With HSE, we obtain for Cu$_{15}$Ti$_{2}$V$_{3}$S$_{20}$ (P$\bar{4}$2m) a max abs(m) in Cu atomic spheres of 0.16 μ_B and a max abs(m) in S atomic spheres of 0.11 μ_B.
Calculations on Li2MnTiO4 (I-4m2) with HSE yield a max abs(m) in Mn atomic spheres of 4.07 μ_B.